According to r²SCAN+SOC, p-type carriers in CoGa<sub>3</sub> (P4<sub>2</sub>/mnm, No. 136) (remark: The undoped crystal's own electrons and holes change the coefficient by 10 μV/K or more up to 10²¹ per cm³ at 300 K, up to 10²¹ at 600 K and up to 10²¹ at 900 K, and the second set's often at heavier doping and lower temperature too. Those values, of which some even have their sign reversed, hang on the overlap, and on giving electrons and holes the same relaxation time) has a Seebeck coefficient S at T = 600 K and doping concentration 1e+18 cm⁻³ of -16 μV K⁻¹, a Seebeck coefficient S at T = 600 K and doping concentration 1e+19 cm⁻³ of -16 μV K⁻¹, a Seebeck coefficient S at T = 600 K and doping concentration 1e+20 cm⁻³ of -16 μV K⁻¹ and a Seebeck coefficient S at T = 600 K and doping concentration 1e+21 cm⁻³ of -18 μV K⁻¹.
At the r²SCAN+U+rVV10 level, CsKCoCl4 (P21/m) shows an occupation n_3p per Cl atom of 5.7 and a band center ε_3p − E<sub>VBM</sub> of occupied Cl states of -1.63 eV.